Compound & Symmetry & Theory & Mixing energy relative to In$_2$Si$_2$O$_7$ and In$_2$Ge$_2$O$_7$ in the C2/m structure [meV atom⁻¹] \\
\hline
In$_2$SiGeO$_7$ & Cm & DFT (PBE) & 5.121 \\